Calculated properties

Task: estimate the SevenNet-0 (machine-learned potential) result for Fe2CoPt3Ni2 in Pmm2.
Answer: unit-cell volume (Z = 1) 103.0 Å³

Q: What does PBEsol give for Mg2Ag3PdZn2 in Fmmm?
A: The volume of the conventional unit cell is 505.7 Å³ and the number of formula units Z is 4.

Task: estimate the r²SCAN result for ZnAlON in Pca21.
Answer: cell volume V (16 atoms) 176.2 Å³

Task: estimate the r²SCAN result for GeTaN3 in P61.
Answer: volume of the unit cell 443.7 Å³, number of atoms in the cell 30 and volume per atom 14.79 Å³

Task: estimate the PBEsol result for MoIr2 in Cmcm.
Answer: conventional cell volume 171.9 Å³ and number of atoms in the cell 12

Task: estimate the PBEsol result for antifluorite potassium oxide.
Answer: cell volume 255.7 Å³, number of formula units Z 4 and volume per atom 21.31 Å³

Q: What does PBE give for InN (indium nitride) in P-6m2?
A: The volume of the unit cell (2 atoms) is 27.17 Å³ and the volume per atom is 13.59 Å³.

Task: estimate the rMS-RPBEl result for TaAuNi2 in I4/mmm.
Answer: unit cell volume (Z = 2) 109.2 Å³ and volume per atom 13.65 Å³

Task: estimate the r²SCAN result for MoRhPt2Al4 in P4mm.
Answer: conventional cell volume 113.9 Å³ and number of formula units Z 1

Task: estimate the r²SCAN result for Ba3AuH5 in P4/mmm.
Answer: cell volume V 190.1 Å³ and number of formula units Z 1

Task: estimate the r²SCAN result for Tl4Al3Ge3O12F in P-43n.
Answer: volume of the conventional unit cell (Z = 2) 838.1 Å³

Task: estimate the r²SCAN result for InBO2 in R-3.
Answer: unit-cell volume (hexagonal axes) 1007 Å³ and number of formula units Z 18